Compound & Space group & System & Theory & Remark & Result & experimental value \\
\hline
YPd2AgGa2 & No. 164 & - & PBEsol & - & lowest zone-center optical phonon frequency (negative if imaginary) 80.53 1/cm & - \\
Y4GaSbTe2 & P2/m & - & r²SCAN+rVV10 & - & CIELAB lightness L* 64; CIELAB a* (+ red, − green) 1; colour coordinate b* -1; chroma (C*_ab) 1 & - \\
CsKTl2Cl8 & I-4 & - & r²SCAN+rVV10 & - & zz component of the Cs electric-field-gradient tensor in its principal axis system 0.056 ×10²¹ V/m²; electric field gradient asymmetry η at the cesium nucleus 0.00; absolute value of the nuclear quadrupole coupling constant of cesium 0.0046 MHz; highest NQR transition frequency for Cs 0.001 MHz; zz component of the K electric-field-gradient tensor in its principal axis system 0.169 ×10²¹ V/m²; electric field gradient asymmetry η at the potassium nucleus 0.00 & - \\
tetragonal PbTiO3 & - & -2% uniaxial strain along [100] & PBEsol & - & lowest zone-center optical phonon frequency (negative if imaginary) 98.54 1/cm & - \\
MoCoPt6 & No. 12 & - & r2SCAN & - & partial DOS of Mo 4d states at E_F per eV and Mo atom 0.92; partial DOS of Co 3d states at E_F per eV and Co atom 0.52; partial DOS of Pt 5d states at E_F per eV and Pt atom 0.57 & - \\
Ba5As3H & No. 193 & - & r²SCAN+rVV10 & - & electron density-of-states effective mass 1.5 m_0; effective density of states for electrons at room temperature 4.6e+19 per cm³; energy separation to the next conduction band 0.00 eV; effective mass (holes) 0.32 m_0; hole density-of-states effective mass 0.32 m_0; N_v at room temperature 4.5e+18 per cm³ & - \\
MgAl2O4 spinel & Fd-3m & O vacancy, in the growth that favours it most & r²SCAN with HSE06 band edges & further charges may be stable & formation energy (charge +2, Fermi level at VBM) -5.97 eV; formation energy (charge +1, Fermi level at VBM) -2.56 eV; formation energy (charge 0, Fermi level at VBM) 1.61 eV & - \\
interface between Sr5Ge3 and Si(100) & - & - & r²SCAN with HSE06 band edges & - & electron injection barrier 0.16 eV; hole injection barrier 0.96 eV & - \\
Sn3Ge2Si3 & No. 156 & at 2 GPa & PET-OMat-S (machine-learned potential) & without LO-TO splitting & highest phonon wavenumber at q = 0 (without LO–TO splitting) 370 1/cm & - \\
Rh2AuIn & No. 123 & - & r2SCAN & - & reflectivity for light of wavelength 450 nm 52 %; reflectivity for light of wavelength 550 nm 56 %; reflectivity for light of wavelength 633 nm 59 %; reflectivity for light of wavelength 650 nm 59 % & - \\
TiNbAlC & P-3m1 & - & r2SCAN & - & phonon-limited resistivity at room temperature along the most conductive direction (r2SCAN, with any spin-orbit correction) 14.21 micro-ohm cm & - \\
La2Pt4InSb3 & No. 115 & - & r2SCAN & - & absolute value of the nuclear quadrupole coupling constant of indium 174 MHz; highest NQR transition frequency for In 29.1 MHz & - \\
CaMg2WN4 & Pmn21 & at 600 K & r2SCAN & - & phonon frequency at 50% of cumulative κ_lat (grain size 100 nm) 85 1/cm; phonon frequency at 90% of cumulative κ_lat (grain size 100 nm) 249 1/cm & - \\
Rb2TeO2F4 & No. 87 & -2.4% uniaxial strain along [001] & MS-PBEl & - & mean atomic volume 21.3 Å^3/atom & - \\
Au4InSb2 & No. 2 & 121Sb Mössbauer effect & r2SCAN & - & ⟨δ⟩ relative to InSb -2.19 mm/s & - \\
In8Sb7As & No. 216 & - & Boltzmann equation in r²SCAN & - & average frequency-normalised phonon linewidth at room temperature (Boltzmann transport, r2SCAN) 1.10 % & - \\
YAu & Pnma & - & r2SCAN & - & reflectivity for light of wavelength 450 nm 46 %; reflectivity for light of wavelength 550 nm 52 %; reflectivity for light of wavelength 633 nm 56 %; reflectivity for light of wavelength 650 nm 57 % & - \\
Sc5AsTe4 & No. 71 & - & SCAN+rVV10 & - & DOS within ~0.2 eV of E_F 0.678 states/eV per atom & - \\
Sr2CaSnH2 & No. 63 & - & r²SCAN+rVV10 & - & mean atomic volume 25.1 Å^3/atom & - \\
La2Ir3PdGe4 & No. 115 & - & r2SCAN & - & imaginary dielectric function ε_2 (interband only) at 3 eV 11; imaginary dielectric function ε_2 (interband only) at 5 eV 9.2 & - \\
Sc2VTe4 & No. 8 & - & r²SCAN+rVV10 & - & abs(m_spin) on V (SOC) 2.46 μB & - \\
V2Ru5Ir & No. 38 & - & r2SCAN & - & per-atom electron population of the occupied V(3d) states 3.8; centroid of the occupied V 3d PDOS (E_F = 0) -2.05 eV; per-atom electron population of the occupied Ru(4d) states 7.2; centroid of the occupied Ru 4d PDOS (E_F = 0) -2.91 eV; per-atom electron population of the occupied Ir(5d) states 7.8; centroid of the occupied Ir 5d PDOS (E_F = 0) -3.61 eV & - \\
CuRuO5 & P21/c & - & r²SCAN+rVV10 & - & ΔH_f -0.65 eV/atom & - \\
TaRuAs & No. 216 & germanium substituting for arsenic (GeAs) & r²SCAN with HSE06 band edges & - & (−1/0) charge transition level above the VBM 0.01 eV; (−1/0) charge transition level below the CBM 1.32 eV & - \\
LaZr8 & No. 139 & - & r2SCAN & - & N(E_F) 1.42 per eV per atom & - \\
TiW & No. 38 & - & r2SCAN & - & resistivity ρ at 300 K 28.0 micro-ohm cm & - \\
Sr2NiTeO6 & No. 87 & - & r²SCAN+U & - & ρ 6.12 g/cm^3 & Sr2NiTeO6 (monoclinic distorted perovskite, C2/m): density 6.15 g/cm³ (X-ray density, X-ray diffraction) \\
ScZr5N6 & No. 12 & - & r2SCAN & - & shear modulus 162 GPa; Young's modulus E 402 GPa & - \\
Ag2Hg3Se4 & No. 215 & - & r²SCAN+rVV10 & - & mean atomic volume 26.6 Å^3/atom & - \\
Nb2PdSi2 & No. 71 & - & r²SCAN-L & - & mean atomic volume 15.3 Å^3/atom & - \\
Ag2GaAlS4 & No. 82 & - & PBEsol & - & directionally averaged hole effective mass (harmonic mean) 0.525 m_0; modulus of rigidity (Hill average) 21.45 GPa; aggregate Young's modulus Y (VRH) 58.64 GPa; c11 94.86 GPa; c12 65.70 GPa & - \\
Ba3Y2Cu2PtO10 & No. 12 & - & r2SCAN & - & max. phonon frequency 652 1/cm; highest zone-center longitudinal optical phonon frequency 642 1/cm; phonon band centre 289 1/cm; Debye temperature from the mean phonon frequency 554 K; width of the largest phonon bandgap 0 1/cm; zero-point energy 53.7 meV atom⁻¹ & - \\